Calculated properties

Crystal, Symmetry, Case, Functional, Remark, Energy of cleavage [J m⁻²]
Sb2 Se2 Te1, No. 166, "sheet, 3 ML", PBE+D3(BJ), -, 0.43
3R-WS2, R3m, "sheet, 4 layers", LDA, -, 0.20
TiSSe, P3m1, "sheet, 3 layers", PBE+D3(BJ), -, 0.56
FeTaSe4, Cm, "sheet, 4 layers", PBE+D3(BJ), doubtful, 0.54
Hf1 S4 Sn1, No. 12, "sheet, 1 layer thick", PBE+D3(BJ), -, 0.34
hexagonal molybdenum ditelluride, -, "sheet, 1 layer thick", rev-vdW-DF2, -, 0.37
gamma-GaSe, R3m, "sheet, 4 layers", PBE+D3(BJ), -, 0.31
Hf1 Se2 Te2 V1, No. 6, "sheet, 1 layer thick", PBE+D3(BJ), -, 0.53
BAs (boron arsenide), No. 194, "sheet, 2 ML", r²SCAN+rVV10, -, 0.33
W2SSe3, C2/m, "sheet, 1 layer", r²SCAN+D3(BJ), -, 0.46
FeOCl-type zirconium nitride iodide, -, "sheet, 2 ML", r²SCAN+D3(BJ), -, 0.25
S2 Se1 Sn2 Te1, No. 8, "sheet, 1 layer thick", LDA, -, 0.31
TiS2 (titanium disulfide), No. 164, "sheet, 5 ML", LDA, -, 0.40
As1 Sc1 Se2 Te1, No. 160, "sheet, 2 ML", PBE+D3(BJ), -, 0.84
C1 Ge1 Pb1 Te1, No. 160, "sheet, 2 ML", rev-vdW-DF2, -, 0.53
Mo1 Se1 Te1, No. 160, "sheet, 3 ML", MACE-MPA-0+D3(BJ) (machine-learned potential), -, 0.62